* orthorhombic YCuPt2O6 in Cmmm: r2SCAN+U (remark: the magnetic order is undecided) total magnetic moment per atom 0.00 μB per atom
* orthorhombic CaCr2O(PO4)2 in Pnma: r2SCAN+U (remark: the magnetic order is undecided) total magnetic moment per atom 0.43 μB per atom
* monoclinic CsFeI4 in P2_1/c: r2SCAN+U+rVV10 total magnetic moment per atom 0.00 μB per atom
* orthorhombic Co2Ir5Ge in Amm2: r2SCAN total magnetic moment per atom 0.00 μB per atom
* orthorhombic Nd3WCr2B12 in Cmmm: r2SCAN (remark: 4f moments left out) total magnetic moment per atom 0.00 μB per atom
* orthorhombic Co4Ni in Immm, biaxially strained by +1.6% in the (100) plane: r2SCAN total magnetic moment per atom 1.62 μB per atom
* rhombohedral Mo2Co3 in R-3m, lattice fixed to that of Fe2Co3: PBEsol total magnetic moment per atom 0.30 μB per atom
* trigonal CsCrGe2Cl8 in P-3: r2SCAN+U+rVV10 total magnetic moment per atom 0.25 μB per atom
* Sr2TeF2 in I4/mmm: r2SCAN total magnetic moment per atom 0.00 μB per atom
* Ba2BiUS6 in C2/m: r2SCAN+rVV10 total magnetic moment per atom 0.00 μB per atom
* tetragonal MnCo5Ga6 in P4/mmm: r2SCAN total magnetic moment per atom 0.18 μB per atom
* monoclinic Ca2MgPuO6 in P2_1/c: r2SCAN total magnetic moment per atom 0.20 μB per atom